DFT results

## Sc2InTe2S2 in C2/m
DFT-LDA results
volume of the conventional unit cell (14 atoms): 350.5 Å³
volume per atom: 25.04 Å³

## double perovskite Ba2ScNbO6 in Fm-3m
HSE06+D3 results
unit cell volume (Z = 4): 540.0 Å³

## Fr2K5O2Br3 in I4/mmm
r2SCAN+rVV10 results
cell volume (Z = 2): 766.6 Å³

## Y4ZnGa3 in P4/mmm
r2SCAN meta-GGA results
unit cell volume: 180.8 Å³
number of atoms in the cell: 8

## K2SbCl6 in P-1
HSEsol results
unit-cell volume (Z = 2): 540.2 Å³
volume per atom: 30.01 Å³

## InAlSe2 in R3m
DFT (PBEsol) results
unit cell volume (hexagonal axes): 270.9 Å³
number of atoms in the cell: 12

## Ca2ZrSnP3N in Pm
r2SCAN meta-GGA results
volume of the conventional unit cell: 162.8 Å³
number of formula units Z: 1

## Hf2NiGa3 in R-3m
LAK results
conventional cell volume (hexagonal axes, 18 atoms): 293.3 Å³

## TaNbO5 in P2/m
DFT (PBEsol) results
unit-cell volume (14 atoms): 192.8 Å³

## Sc6BiSb3Te2 in C2
r2SCAN meta-GGA results
unit cell volume: 617.8 Å³
number of formula units Z: 2

## TiO2 in P6222
PET-MAD-S 1.6+D3(BJ) (machine-learned potential) results
cell volume V (9 atoms): 176.5 Å³

## Gd7Rh3 in P6_3mc
r2SCAN meta-GGA results
cell volume: 527.2 Å³
number of formula units Z: 2
volume per atom: 26.36 Å³

## La2NiSn4 in Amm2
PET-OMat-S (machine-learned potential) results
volume of the conventional unit cell: 368.8 Å³
number of atoms in the cell: 14

## NbMoAl2 in P4mm
TM results
unit cell volume: 64.24 Å³
number of formula units Z: 1

## In5As3P2 in C2
r2SCAN+rVV10 results
unit cell volume: 540.4 Å³
number of atoms in the cell: 20

## Cd4SnTe5 in Imm2
r2SCAN+D3(BJ) results
unit-cell volume: 731.0 Å³
number of atoms in the cell: 20

## Ni3AuN in Pm-3m
r2SCAN meta-GGA results
conventional cell volume (5 atoms): 54.90 Å³
volume per atom: 10.98 Å³

## CoBr2 in Pnnm
r2SCAN+rVV10 results
unit cell volume (6 atoms): 139.3 Å³

## MgGeN2 (magnesium germanium nitride) in I-42d
DFT (PBEsol) results
unit-cell volume (Z = 4): 188.4 Å³

## Zn5Se4Te in I-4m2
SevenNet-l3i5 (machine-learned potential) results
unit cell volume: 495.6 Å³
number of formula units Z: 2

## Mo4Se5Te3 in P3m1
PBE+D3(BJ) results
volume of the conventional unit cell: 254.6 Å³
number of formula units Z: 1
volume per atom: 21.21 Å³

## ZrNi4Sn in F-43m
MACE-MPA-0 (machine-learned potential) results
volume of the conventional unit cell: 329.1 Å³
number of atoms in the cell: 24
volume per atom: 13.71 Å³

## Tl2CdFeCl6 in P4mm
r2SCAN+U+rVV10 results
unit-cell volume: 254.8 Å³
number of atoms in the cell: 10

## CuAu-ordered AlGaN2 in P-4m2
DFT (PBE) results
unit cell volume: 45.03 Å³
number of formula units Z: 1